Task: estimate the r²SCAN+rVV10 result for C17H19ClN2Ti (P-1).
Answer: V_zz(Ti) -2.84 ×10²¹ V/m², asymmetry parameter of the electric field gradient at Ti 0.18, magnitude of e²qQ/h at the Ti site 17.0 MHz, position of the highest-frequency peak in the titanium NQR spectrum 3.62 MHz, V_zz(Cl) 6.81 ×10²¹ V/m² and asymmetry parameter of the electric field gradient at Cl 0.78

Task: estimate the r2SCAN meta-GGA result for Y4Se3S (Pm-3m).
Answer: V_zz(Se) -0.13 ×10²¹ V/m², asymmetry parameter of the electric field gradient at Se 0.00 and V_zz(S) 0.00 ×10²¹ V/m²

Task: estimate the r2SCAN meta-GGA result for Zr3CoAl3Sn2 (P-62m).
Answer: V_zz(Sn) -7.73 ×10²¹ V/m² and asymmetry parameter of the electric field gradient at Sn 0.00

Task: estimate the r²SCAN+rVV10 result for Sr3Ag2Bi4 (C2/m).
Answer: V_zz(Ag) 6.52 ×10²¹ V/m² and asymmetry parameter of the electric field gradient at Ag 0.00

Q: What does r2SCAN meta-GGA give for BaAg3In4 (P4/mmm)?
A: The V_zz(Ba) is 5.33 ×10²¹ V/m², the asymmetry parameter of the electric field gradient at Ba is 0.00, the magnitude of e²qQ/h at the Ba site is 30.4 MHz, the position of the highest-frequency peak in the barium NQR spectrum is 15.2 MHz, the V_zz(In) is -5.43 ×10²¹ V/m² and the asymmetry parameter of the electric field gradient at In is 0.99.

Task: estimate the r²SCAN+rVV10 result for Ag2MgGeSe4 (I-4).
Answer: V_zz(Mg) -0.195 ×10²¹ V/m², asymmetry parameter of the electric field gradient at Mg 0.00, magnitude of e²qQ/h at the Mg site 0.936 MHz, position of the highest-frequency peak in the magnesium NQR spectrum 0.281 MHz, V_zz(Ge) -0.079 ×10²¹ V/m² and asymmetry parameter of the electric field gradient at Ge 0.00

Task: estimate the r2SCAN meta-GGA result for CaPtIrO6 (P-31c).
Answer: V_zz(Ca) -0.84 ×10²¹ V/m², asymmetry parameter of the electric field gradient at Ca 0.00, magnitude of e²qQ/h at the Ca site 0.829 MHz, position of the highest-frequency peak in the calcium NQR spectrum 0.178 MHz, V_zz(O) -8.36 ×10²¹ V/m² and asymmetry parameter of the electric field gradient at O 0.86

Task: estimate the r2SCAN meta-GGA result for Y2MgZn3 (P-3m1).
Answer: V_zz(Mg) 0.30 ×10²¹ V/m², asymmetry parameter of the electric field gradient at Mg 0.00, magnitude of e²qQ/h at the Mg site 1.47 MHz and position of the highest-frequency peak in the magnesium NQR spectrum 0.440 MHz

Q: What does r2SCAN meta-GGA give for Na5VO5 (Pbcm)?
A: The V_zz(V) is -1.99 ×10²¹ V/m², the asymmetry parameter of the electric field gradient at V is 0.21, the magnitude of e²qQ/h at the V site is 2.50 MHz and the position of the highest-frequency peak in the vanadium NQR spectrum is 0.534 MHz.

Q: What does r²SCAN+rVV10 give for Ba6Bi2ON (Fm-3m)?
A: The V_zz(N) is 0.00 ×10²¹ V/m².

Q: What does r2SCAN meta-GGA give for BaZnO2 (barium zinc oxide) (P3121)?
A: The V_zz(Ba) is -4.48 ×10²¹ V/m², the asymmetry parameter of the electric field gradient at Ba is 0.51, the magnitude of e²qQ/h at the Ba site is 25.6 MHz, the position of the highest-frequency peak in the barium NQR spectrum is 13.3 MHz, the V_zz(Zn) is -6.32 ×10²¹ V/m² and the asymmetry parameter of the electric field gradient at Zn is 0.34.

Q: What does r²SCAN+rVV10 give for MnFeTe2 (P-4m2)?
A: The V_zz(Mn) is -0.46 ×10²¹ V/m², the asymmetry parameter of the electric field gradient at Mn is 0.27, the magnitude of e²qQ/h at the Mn site is 3.70 MHz, the position of the highest-frequency peak in the manganese NQR spectrum is 1.09 MHz, the V_zz(Fe) is -9.96 ×10²¹ V/m² and the asymmetry parameter of the electric field gradient at Fe is 0.63.

Task: estimate the r²SCAN+rVV10 result for CsPbHoCl6 (P312).
Answer: V_zz(Cl) -3.93 ×10²¹ V/m², asymmetry parameter of the electric field gradient at Cl 0.66, magnitude of e²qQ/h at the Cl site 7.77 MHz and position of the highest-frequency peak in the chlorine NQR spectrum 4.16 MHz

Q: What does r2SCAN meta-GGA give for GdBiO4 (C2/c)?
A: The V_zz(Gd) is -9.19 ×10²¹ V/m², the asymmetry parameter of the electric field gradient at Gd is 0.18, the magnitude of e²qQ/h at the Gd site is 282 MHz, the position of the highest-frequency peak in the gadolinium NQR spectrum is 142 MHz, the V_zz(Bi) is -18.9 ×10²¹ V/m² and the asymmetry parameter of the electric field gradient at Bi is 0.13.

Task: estimate the r²SCAN+U result for CaMo3O(PO4)3 (P21/m).
Answer: V_zz(Ca) 1.40 ×10²¹ V/m², asymmetry parameter of the electric field gradient at Ca 0.86, magnitude of e²qQ/h at the Ca site 1.38 MHz and position of the highest-frequency peak in the calcium NQR spectrum 0.273 MHz

Task: estimate the r2SCAN meta-GGA result for orthorhombic perovskite strontium hafnium oxide (Pnma).
Answer: V_zz(Sr) -4.41 ×10²¹ V/m², asymmetry parameter of the electric field gradient at Sr 0.49, magnitude of e²qQ/h at the Sr site 32.5 MHz, position of the highest-frequency peak in the strontium NQR spectrum 5.31 MHz, V_zz(Hf) 2.52 ×10²¹ V/m² and asymmetry parameter of the electric field gradient at Hf 0.43